First-principles data

* W2LiO4I2Br3 [P-1]: r²SCAN+rVV10 mass density 5.53 g/cc, energy above the convex hull of competing phases 29 meV/atom, cohesive energy Ec 4.57 eV per atom
* Ti4Fe6O15 [P-1]: r²SCAN+U mass density 4.84 g/cc, energy above the convex hull of competing phases 4 meV/atom
* ordered Sn0.5Ge0.5Te [R-3m]: r²SCAN+rVV10 mass density 6.13 g/cc, energy above the convex hull of competing phases 46 meV/atom, cohesive energy Ec 3.26 eV per atom, electronic DOS g(EF) 0.09 per eV per atom
* CoPr2O4 [Cmce]: r²SCAN+U mass density 7.05 g/cc, energy above the convex hull of competing phases 20 meV/atom
* amorphous Ag24As24Se52: r²SCAN+rVV10 (remark: a learned potential made the glass) ρ 5.683 g/cc, E 26.007 GPa, average number of nearest neighbors per atom 3.620, avg. bond length 2.606 Å, energy of formation from the elements -0.044 eV per atom
* amorphous Co68Ga20Zr12: r²SCAN (remark: a learned potential made the glass) ρ 8.336 g/cc, energy of formation from the elements -0.078 eV per atom
* ZrAgF5 [Immm]: r²SCAN mass density 3.91 g/cc
* PtCoZr2Si2 [C2/m]: r²SCAN mass density 8.777 g/cc, average nearest-neighbour interatomic distance 2.486 Å, length of lattice vector a 9.670 Å, lattice parameter b 3.694 Å, cell parameter along the c axis 5.220 Å, lattice parameter β (conventional cell) 91.12 degrees
* V5ZrO3 [P31m]: r²SCAN mass density 6.403 g/cc, average nearest-neighbour interatomic distance 2.061 Å, length of lattice vector a 4.811 Å, cell parameter along the c axis 5.097 Å, mean distance between the V site and its first-shell neighbors 2.590 Å
* Zn3TeS2 [Cc]: r²SCAN mass density 4.82 g/cc, energy above the convex hull of competing phases 42 meV/atom, cohesive energy Ec 2.90 eV per atom
* 1T-nickel ditelluride [P-3m1]: r²SCAN+rVV10 mass density 7.68 g/cc, cohesive energy Ec 3.55 eV per atom, electronic DOS g(EF) 0.516 per eV per atom; vs observed: density 7.74 g/cm³ (CdI2 type, X-ray density, X-ray powder diffraction)
* PtTe [R-3m]: r²SCAN mass density 11.28 g/cc, energy above the convex hull of competing phases -7 meV/atom, electronic DOS g(EF) 0.46 per eV per atom
* beta-Ta [P42/mnm]: r²SCAN mass density 16.30 g/cc, energy above the convex hull of competing phases -10 meV/atom, cohesive energy Ec 7.97 eV per atom, electronic DOS g(EF) 0.69 per eV per atom; vs observed: density 16.326 g/cm³ (β); Ta (bcc, Im-3m): cohesive energy 781 kJ/mol, or 8.09 eV per atom (heat of atomization at 298 K)
* Bi2Sn2Y5 [Cmce]: r²SCAN+rVV10 mass density 7.00 g/cc, energy above the convex hull of competing phases 8 meV/atom, cohesive energy Ec 4.74 eV per atom, electronic DOS g(EF) 0.59 per eV per atom
* Pt3Co3ReMn2V3 [P-1]: r²SCAN (remark: doubtful) mass density 12.49 g/cc, average nearest-neighbour interatomic distance 2.624 Å, length of lattice vector a 5.320 Å, lattice parameter b 5.324 Å, cell parameter along the c axis 6.540 Å, average distance from Mn to its 12 nearest neighbors 2.671 Å
* NbFe0.25Rh0.75P [Pnma], random-alloy phase: r²SCAN mass density 8.63 g/cc